Calculated properties

amorphous Hf0.44Al0.32Si0.24O1.84 by r2SCAN meta-GGA (remark: a learned potential made the glass) → dielectric constant κ (static) 10.823
chalcopyrite copper indium ditelluride, p-type conduction by HSE06 + spin-orbit coupling → Seebeck coefficient at room temperature and a carrier concentration of 1e+18 cm⁻³ 431 uV/K, Seebeck coefficient at room temperature and a carrier concentration of 1e+19 cm⁻³ 241 uV/K, Seebeck coefficient at room temperature and a carrier concentration of 1e+20 cm⁻³ 88 uV/K, Seebeck coefficient at room temperature and a carrier concentration of 1e+21 cm⁻³ 27 uV/K
In0.1875Ga0.8125N/GaN on GaN(10−10) by HSE06 + spin-orbit coupling → band offset CBM(GaN) − CBM(In0.1875Ga0.8125N) 0.483 eV, calculated band gap Eg of In0.1875Ga0.8125N 2.484 eV, calculated band gap Eg of GaN 3.222 eV
HgBaO2 in R-3m, temperature: 600 K by r2SCAN meta-GGA → lattice thermal conductivity 3.3 W/m·K, isotope-pure lattice thermal conductivity (LTC) 3.3 W/m·K, lattice contribution to the thermal conductivity with 100 nm grains 2.4 W/m·K, phonon thermal diffusivity 2.0 mm²/s, volumetric heat capacity at constant volume 1.67 MJ/(m³ K), Cv-weighted anharmonic phonon linewidth as % of frequency 7.7
Ag2InGaSe4 in I-4, Er on Ag's site, site 2a at 0 0 0, in the growth that favours it most by r2SCAN+rVV10 with HSE06 band edges (remark: further charges may be stable) → ΔHf (EF = E_VBM + Eg/2) 1.50 eV
La2PuO6 in Immm by r2SCAN+U → abs(m_spin) on Pu (SOC) 2.10 Bohr magnetons, net spin moment with SOC 1.92 μB per formula unit
UCeNa2Cl8 in P2/m by r2SCAN+U → energy above the convex hull 66 meV/atom, calculated density 3.28 g/cm3
RbScW2O8 in P-3m1 by r2SCAN shifted to the HSE06 gap → refractive index extrapolated to infinite wavelength 1.77, optical permittivity ε_opt 3.12, n(589 nm) 1.80, long-wavelength birefringence 0.037, Δn(589 nm) 0.038, Abbe number 37
RuLa2N3 in Immm by r2SCAN+rVV10 → formation energy from the elements -1.17 eV atom⁻¹
HgPbSi2P4 in I-4 by PET-OMat-S (machine-learned potential) (remark: doubtful: it relaxed to a cell whose proportions differ from the given one's by over 8%) → lowest optical phonon frequency at Γ (imaginary shown as negative) 43.42 cm^-1
Ruddlesden–Popper In2La2BaO7, La vacancy defect, at the allowed chemical potentials that minimize its formation energy by r2SCAN with HSE06 band edges → ΔHf (EF = E_VBM + Eg/2) 1.17 eV
AgRb5O2Te in P4/mmm by mBEEF → calculated minimum direct band gap 1.639 eV
SrGe2P2 in P42mc by r2SCAN meta-GGA → max. phonon frequency 385 cm^-1, ωLO,max at Γ 380 cm^-1, first moment of the normalized phonon density of states 194 cm^-1, Debye temperature from the first moment of the phonon density of states 371 K, width of the widest forbidden frequency range between phonon bands 36 cm^-1, ZPVE 36.0 meV/atom
Mn2Li12O9 in P1 by HSE06 hybrid DFT → calculated minimum direct band gap 2.61 eV
Y2V2Ge2C in I4/mmm by r2SCAN meta-GGA → principal component of the electric field gradient at the germanium site -0.91 ×10²¹ V/m², germanium electric field gradient (EFG) asymmetry parameter 0.06, magnitude of CQ(Ge) 4.31 MHz, highest nuclear quadrupole resonance frequency of germanium 0.718 MHz, principal component of the electric field gradient at the carbon site 1.35 ×10²¹ V/m², carbon electric field gradient (EFG) asymmetry parameter 0.32
Y6As2PS3 in C2/m by r2SCAN meta-GGA → Y–P nearest-neighbor distance 2.78 angstrom, Y–S nearest-neighbor distance 2.82 angstrom, Y–As nearest-neighbor distance 2.83 angstrom